Task: estimate the r²SCAN result for Ta0.58Pb0.42O1.87 glass (remark: a learned potential made the glass).
Answer: static dielectric constant ε0 23.349

Task: estimate the r²SCAN result for EuNaO2 [C2/c].
Answer: distance between the nearest europium and oxygen atoms 2.33 Å and distance between the nearest sodium and oxygen atoms 2.43 Å

Task: estimate the HSE result for Ba2InNi2 [R-3m] (under 2 GPa pressure).
Answer: V/N 31.0 A^3/atom

Q: What does r²SCAN give for Ba2CaZn [P4/mmm]?
A: The lightness in the CIE L*a*b* color space is 80, the CIELAB a* is 7, the b* value is 4 and the C* is 8.

Q: What does HSE give for NaRhSSe [R3m]?
A: The computed direct gap Eg^dir is 1.95 eV and the computed Eg^SOC is 1.72 eV.

Task: estimate the r2SCAN+rVV10 result for C20H12Cl2HgN2 [P2/c].
Answer: absolute value of eQV_zz/h at the chlorine nucleus 37.9 MHz and maximum chlorine nuclear quadrupole resonance (NQR) frequency 19.0 MHz

Task: estimate the r2SCAN+rVV10 result for C20H12F4N2 [P21/c].
Answer: E_hull 339 meV atom⁻¹, atomization energy per atom 5.32 eV/atom and ρ 1.64 g/cm^3

Q: What does r2SCAN+rVV10 give for LaBi3Te6 [P21/m]?
A: The V/N is 35.6 A^3/atom.

Q: What does r²SCAN give for cubic titanium(IV) sulfide (remark: has imaginary modes; may be too low, without LO-TO splitting)?
A: The highest phonon frequency ω_max is 394 cm^-1.

Q: What does r2SCAN shifted to the HSE06 gap give for scheelite-type rubidium perrhenate?
A: The static refractive index n(0) is 1.79, the electronic part of the relative permittivity (εel) is 3.21, the optical constant n at 589 nm is 1.83, the long-wavelength Δn is 0.004, the birefringence (λ = 589 nm) is 0.004 and the Abbe value is 32.

Task: estimate the r²SCAN result for an As-on-Se substitution (next to 3 Cd and 1 Mg) in Cd5MgS2Se4 [R3] (1 in every 8 substituted).
Answer: ΔE_sub 2.46 eV

Task: estimate the r²SCAN result for RuTa3 [Immm].
Answer: lightness in the CIE L*a*b* color space 82, CIELAB a* 0.00, b* value 0.00 and C* 1